Simulation summary

crystal & symmetry & functional & equilibrium crystal shape (ECS) elongation & degree of flatness of the equilibrium particle shape & fractional area of the dominant set of symmetry-equivalent faces on the Wulff polyhedron [%] & Wulff-shape surface energy Σγ_hkl A_hkl/ΣA_hkl [J/m^2] & formation energy of a 5 nm nanoparticle [eV atom⁻¹] & sphericity of the equilibrium crystal shape \\
\hline
Sc3As2 & Pnma & r²SCAN & 1.07 & 1.05 & 26 & 1.092 & -1.134 & 0.93 \\